Computed values

strontium ruthenium fluoride (SrRuF6) (#5)
functional: r²SCAN
C_V at 50 K: 43.2 J/(mol K)
C_V at 100 K: 92.8 J/(mol K)
C_V at 200 K: 144.0 J/(mol K)
C_V at 298 K: 168.0 J/(mol K)
C_V at 600 K: 190.4 J/(mol K)
C_V at 1000 K: 196.0 J/(mol K)

intermetallic Sc2CuAu (#123)
functional: r²SCAN
energy above the convex hull: 13 meV atom⁻¹
energy of cohesion: 4.41 eV per atom
DOS at the Fermi level: 0.66 per eV per atom
band-structure Sommerfeld coefficient γ_band: 6.20 mJ/(mol K²)
calculated density: 7.96 g/cm3
spin-orbit-corrected formation energy per atom: -0.588 eV per atom

magnesium niobium oxide (Mg4Nb2O9) (#165)
functional: r²SCAN, quasi-harmonic to first order, at constant pressure, with the electrons' part, if any
r2SCAN isobaric heat capacity at 300 K: 282 J/(mol K)

Hf2SiP3 (P-4m2)
functional: r²SCAN
energy above the convex hull: 85 meV atom⁻¹
energy of cohesion: 5.52 eV per atom
DOS at the Fermi level: 0.25 per eV per atom
band-structure Sommerfeld coefficient γ_band: 3.48 mJ/(mol K²)
calculated density: 8.07 g/cm3
spin-orbit-corrected formation energy per atom: -0.931 eV per atom